formula; space group; case; method; remark; result; experiment
tetragonal La12ScSn3; No. 123; -; r2SCAN; -; "modulus of elasticity in shear 22.3 GPa; Young's modulus E 55.9 GPa; Poisson's ratio ν 0.25; ρ_calc 6.57 g/cm3; K 37.8 GPa; Ranganathan–Ostoja-Starzewski anisotropy index 0.31"; -
monoclinic Ga4SiO8; No. 12; -; r2SCAN with spin–orbit coupling; -; "VB spin splitting 0.00 meV; valence-band linear Rashba/Dresselhaus spin-splitting coefficient 0.00 eV Å; SOC-induced conduction-band spin splitting 0.00 meV; conduction band spin splitting parameter α_c 0.00 eV Å"; -
a-Si–Zr–O–N (31.6 at.% Si, 3.9 at.% Zr, 51.6 at.% O and 12.9 at.% N); -; -; r2SCAN+rVV10; "a learned potential made the glass; this method failed its lab check; its conductivities tend to be low"; "thermal conductivity at 100 K from Allen-Feldman theory 0.415 W m⁻¹ K⁻¹; thermal conductivity at 150 K from Allen-Feldman theory 0.593 W m⁻¹ K⁻¹; thermal conductivity at 200 K from Allen-Feldman theory 0.721 W m⁻¹ K⁻¹; thermal conductivity at 250 K from Allen-Feldman theory 0.816 W m⁻¹ K⁻¹; thermal conductivity at 400 K from Allen-Feldman theory 0.988 W m⁻¹ K⁻¹; thermal conductivity at 500 K from Allen-Feldman theory 1.05 W m⁻¹ K⁻¹"; -
rhombohedral LiCmPo2; No. 166; -; r2SCAN+rVV10; -; effective mass of electrons 0.45 m_e; -
BaAs2P; C2/m; -; r2SCAN; -; non-SOC r2SCAN band gap 0.64 eV; -
cubic NbMo15; No. 221; -; HISS+SOC; -; calculated energy band gap 0.0 eV; -
monoclinic Na2Zn2TeO6; No. 12; -; HSE06; -; calculated energy band gap 3.9 eV; -
triclinic HfTiZr2O2; No. 1; -; WC; -; DOS near E_F (about ±0.4 eV) 0.390 states/eV per atom; -
cubic Y2O3; Ia-3; F on O's site next to a vacancy of Y; HSE06; -; "binding energy of the complex (Fermi energy at mid-gap, energy released on pairing) 1.49 eV; binding energy of the complex (Fermi energy at the conduction band edge, energy released on pairing) 0.35 eV; binding energy of the complex (neutral defects, energy released on pairing) 4.14 eV"; -
monoclinic Cu2InGaSe3S; No. 8; -; HSE06; -; atomic volume 23 Å^3/atom; -
orthorhombic CaScO(BO3); No. 62; -; r2SCAN; -; total magnetic moment per atom 0.0 μ_B/atom; -
tetragonal Sr2Sc2O5; No. 123; positive charge carriers (holes); HSE06 with spin–orbit coupling; -; "maximum S²σ/τ at 300 K 7.5 ×10¹⁰ W/(m K² s); maximum S²σ/τ at 600 K 17 ×10¹⁰ W/(m K² s); maximum S²σ/τ at 900 K 34 ×10¹⁰ W/(m K² s)"; -
BaCaBeSb2; Cmc21; -; HSE06; -; calculated energy band gap 0.6 eV; -
LaNi2Ga2; I4/mmm; -; r2SCAN; -; "intraband plasma frequency 4.85 eV; Fermi velocity v_F (rms) 4.25 ×10⁵ m/s; λ × ρ_0 9.72 ×10⁻¹⁶ Ω m²; lowest plasma frequency ω_p 4.70 eV; maximum plasma energy ħω_p 5.14 eV; best-axis ρλ 9.55 ×10⁻¹⁶ Ω m²"; -
SrRhAs; P63/mmc; neutral As interstitial, 24-atom cell, from the pure elements; r2SCAN; -; formation energy 0.3 eV; -
tetragonal CaRu2P2; No. 139; -; PBEsol; -; "DOS near E_F (about ±0.4 eV) 0.322 states/eV per atom; Voigt–Reuss–Hill shear modulus 91.47 GPa; VRH-averaged elastic modulus E 220.6 GPa; elastic constant C11 312.8 GPa; elastic constant C12 117.8 GPa; elastic constant C13 57.93 GPa"; -
BaZn2Sb2; Pnma; at 300 K; r2SCAN+rVV10; -; "phononic part of the thermal conductivity for heat flow along the crystallographic a axis 0.97 W m⁻¹ K⁻¹; b-axis lattice thermal conductivity 2.3 W m⁻¹ K⁻¹; κ_L,c 1.2 W m⁻¹ K⁻¹"; thermal conductivity = 1.6 W/(m K) (polycrystal, p-type)
Y4Rh7Ge6; Im-3m; -; r2SCAN; -; atomic volume 17 Å^3/atom; -
monoclinic C2H6O2N4; No. 14; -; r2SCAN+rVV10; -; "hole eff. mass (b direction) 1.8 m_e; m* of holes at 12° from the c-axis 4.9 m_e; m_h* (12° from a*) 9.3 m_e"; -
triclinic BaMn2(P2O7)2; No. 2; for T = 300 K; r2SCAN+U; -; "lattice thermal conductivity 3.0 W m⁻¹ K⁻¹; isotopically pure lattice thermal conductivity 3.0 W m⁻¹ K⁻¹; lattice thermal conductivity of a polycrystal with 100 nm grains 2.4 W m⁻¹ K⁻¹; lattice thermal diffusivity α_L 1.5 mm²/s; isochoric heat capacity Cv 2.00 MJ/(m³ K); specific-heat-weighted anharmonic phonon linewidth in percent of frequency 1.6"; -
cubic Co13Sn3; No. 221; -; PBEsol+DMFT; -; "max. long-lived d moment (PM state) 1.679 μB; max. instantaneous d moment 1.871 μB; effective mass enhancement 5.430"; -
KMgCl3; Pm-3m; -; r2SCAN; -; "Poisson's ratio (Voigt–Reuss–Hill average) 0.252; polycrystalline P-wave velocity 5.288 km/s; transverse wave speed c_T in a polycrystalline solid 3.045 km/s; elastic-constant Debye temperature T_D 346.6 K"; -
monoclinic Ta2PdSe6; No. 12; positive charge carriers (holes); HSE06 with spin–orbit coupling; -; "600 K Seebeck coefficient when doped to 1e+18 carriers per cubic centimeter -12 μV/K; 600 K Seebeck coefficient when doped to 1e+19 carriers per cubic centimeter -11 μV/K; 600 K Seebeck coefficient when doped to 1e+20 carriers per cubic centimeter -7 μV/K; 600 K Seebeck coefficient when doped to 1e+21 carriers per cubic centimeter 5 μV/K"; -
Hf4CdC3; P63/mmc; -; PBEsol; -; DOS near E_F (about ±0.4 eV) 0.304 states/eV per atom; -